Computed values

Interstitial H in Bi3O2S3 in I4/mmm was studied in DD-RSH-CAM, where its (1+/0) defect level above the top of the valence band equals 0.77 eV and its (1+/0) defect level below the bottom of the conduction band equals 0.00 eV.

3R-copper indium oxide (+2.25% shear strain between [0001] and [11-20]) was studied in PBEsol+D3 (remark: doubtful: the gap is so narrow that the bands may be inverted), where its harmonic average of the effective mass of holes over crystal directions equals 3.261 mₑ.